DFT results

Within r2SCAN, calcium rhodium silicide (CaRhSi3) (#107) is found to have a width of hyperbolic range of 0.00 eV and a mean interband ε2 from 800 to 2500 nm of 50.
Within r2SCAN with HSE06 band edges, Se replacing P in tetragonal cadmium diphosphide (site 8b at 0.02 0.02 0.63) (remark: further charges may be stable) is found to have a transition level above valence band (+1/-1) of 1.57 eV and a transition level below conduction band (+1/-1) of 0.57 eV.
yttrium iron silicide (YFe4Si2) (#58) was studied in r2SCAN, where its formation energy equals -0.39 eV/atom.
Within r2SCAN, intermetallic Ba5LaIn6 (#71) is found to have a plasma frequency of 2.78 eV, a rms Fermi velocity of 4.25 ×10⁵ m/s, a resistivity times mean free path of 30.3 ×10⁻¹⁶ Ω m², a lowest plasma frequency of 2.24 eV, a highest plasma frequency of 3.07 eV and a resistivity times mean free path along best axis of 25.2 ×10⁻¹⁶ Ω m².
Within r2SCAN, intermetallic Mo3Rh4 (#71) is found to have a states at the Fermi level of 0.77 per eV per atom.
AtBi2O4Y (#123) was studied in r2SCAN, where its electron effective mass equals 0.18 m_e.
Within a dielectric-dependent hybrid + spin-orbit coupling, the β-AlxIn1−xGaO3 (x = 0.5)–β-(InxGa1−x)2O3 (x = 0.125) heterointerface grown on β-Ga2O3(010) is found to have an electron barrier from the first layer into the second of -0.102 eV, a computed first layer's gap of 4.691 eV and a computed second layer's gap of 4.846 eV.
Interstitial Te in Cd8Te7Se (F-43m) (in the growth that favours it most) was studied in r2SCAN+rVV10 with HSE06 band edges, where its formation energy with Fermi level at valence band top (charge +2) equals 1.46 eV, its formation energy with Fermi level at valence band top (charge +1) equals 1.24 eV and its formation energy with Fermi level at valence band top (charge 0) equals 1.53 eV.